1. AcBrClF [R3m], temperature: 600 K: r²SCAN+rVV10 median speed (heat carriers along the worst direction) 0.95 km/s, median lifetime (heat carriers along the worst direction) 9.5 ps
2. VBSe3 [R-3], temperature: 300 K: r²SCAN+rVV10 median speed (heat carriers along the worst direction) 1.5 km/s, median lifetime (heat carriers along the worst direction) 32 ps
3. TmBi2O4Br [P4/mmm], at 600 K: r²SCAN median speed (heat carriers along the worst direction) 1.4 km/s, median lifetime (heat carriers along the worst direction) 16 ps
4. La2NTeF [I-4m2], temperature: 600 K: r²SCAN median speed (heat carriers along the best direction) 1.7 km/s, median lifetime (heat carriers along the best direction) 3.0 ps
5. V3As2O9 [P4bm], at 600 K: r²SCAN+U+rVV10 median speed (heat carriers along the worst direction) 1.8 km/s, median lifetime (heat carriers along the worst direction) 2.6 ps
6. strontium cobalt nitride (SrCoN3) [C2/m], temperature: 300 K: r²SCAN median speed (heat carriers along the worst direction) 1.5 km/s
7. BiSbTe3 [P2/m], temperature: 300 K: r²SCAN+rVV10 median speed (heat carriers along the best direction) 1.2 km/s, median lifetime (heat carriers along the best direction) 24 ps
8. LiCa4B3N6 [Im-3m], temperature: 300 K: r²SCAN median speed (heat carriers) 3.8 km/s, median lifetime (heat carriers) 2.6 ps
9. AlGeSe3 [P-31m], at 300 K: r²SCAN+rVV10 median speed (heat carriers along the worst direction) 1.7 km/s, median lifetime (heat carriers along the worst direction) 55 ps
10. indium aluminum sulfide (InAlS3) [Cmc2_1], temperature: 300 K: r²SCAN+rVV10 median speed (heat carriers along the best direction) 2.2 km/s, median lifetime (heat carriers along the best direction) 21 ps
11. Nd2Ta2O7Cl2 [C2/m], at 600 K: r²SCAN median speed (heat carriers along the worst direction) 1.9 km/s, median lifetime (heat carriers along the worst direction) 7.4 ps
12. AgSnTeO6 [C2/c], at 600 K: r²SCAN median speed (heat carriers along the best direction) 2.1 km/s, median lifetime (heat carriers along the best direction) 6.0 ps
13. sodium scandium sulfide (NaScS2) [R-3m], temperature: 600 K: r²SCAN median speed (heat carriers along the best direction) 2.3 km/s, median lifetime (heat carriers along the best direction) 1.9 ps
14. C2H3K2O5P [P2_1/c], temperature: 300 K: r²SCAN+rVV10 median speed (heat carriers) 2.4 km/s
15. iron vanadium oxide (FeV2O6) [C2/m], temperature: 300 K: r²SCAN+U median speed (heat carriers along the best direction) 2.8 km/s, median lifetime (heat carriers along the best direction) 1.4 ps
16. CuP2O6 [C2/c], at 300 K: r²SCAN median speed (heat carriers along the worst direction) 1.1 km/s
17. gadolinium copper oxide (GdCuO3) [Pnma], temperature: 600 K: r²SCAN median speed (heat carriers along the worst direction) 1.8 km/s, median lifetime (heat carriers along the worst direction) 9.2 ps
18. MgGeO3 (magnesium metagermanate) [P2_1/m], temperature: 300 K: r²SCAN+rVV10 median speed (heat carriers along the worst direction) 1.7 km/s, median lifetime (heat carriers along the worst direction) 9.9 ps
19. VOCl (vanadium(III) oxychloride) [Pmmn], temperature: 600 K: r²SCAN+U+rVV10 median speed (heat carriers along the worst direction) 1.6 km/s, median lifetime (heat carriers along the worst direction) 31 ps
20. BaSb2O6 (barium antimonate) [P-31m], temperature: 300 K: r²SCAN median speed (heat carriers along the worst direction) 1.6 km/s, median lifetime (heat carriers along the worst direction) 15 ps
21. SbTeSe [C2/m], at 300 K: r²SCAN+rVV10 median speed (heat carriers along the worst direction) 1.2 km/s, median lifetime (heat carriers along the worst direction) 14 ps
22. AlAsO4 [I-4], at 600 K: r²SCAN median speed (heat carriers) 3.4 km/s
23. B19 VPt, temperature: 600 K: r²SCAN median speed (heat carriers along the best direction) 2.1 km/s, median lifetime (heat carriers along the best direction) 5.7 ps
24. Sr2Cu3O4Br2 [I4/mmm], temperature: 300 K: r²SCAN median speed (heat carriers along the worst direction) 1.7 km/s, median lifetime (heat carriers along the worst direction) 23 ps
25. copper chromium oxide (CuCr3O8) [C2/m], temperature: 300 K: r²SCAN+U median speed (heat carriers along the best direction) 2.5 km/s, median lifetime (heat carriers along the best direction) 2.4 ps